Simulation summary

Formula; Space group; Method; Result
AlYSn2; I4/mmm; HSE06; unit cell volume (Z = 2) 188.1 Å³
ScTiCu4GaAl; P4/mmm, tetragonal; AM05; "unit cell volume 109.7 Å³; number of formula units Z 1"
Sn3As4; P6_3/m, hexagonal; PET-MAD-S 1.6 (machine-learned potential); "unit cell volume 462.3 Å³; number of atoms in the cell 14"
LuRu2B2; I4/mmm, tetragonal; PBEsol; unit cell volume (10 atoms) 135.4 Å³
MoB4; Immm, orthorhombic; PBEsol; unit cell volume (10 atoms) 83.79 Å³
TlCuThTeSe2; Cmcm, orthorhombic; HSE06; "unit cell volume 740.2 Å³; number of formula units Z 4; volume per atom 30.84 Å³"
InGaAl2O6; R3, rhombohedral; PBEsol; "unit cell volume (hexagonal axes) 294.7 Å³; number of formula units Z 3"
B2NSb; P-6m2, hexagonal; LDA; unit cell volume (Z = 1) 57.16 Å³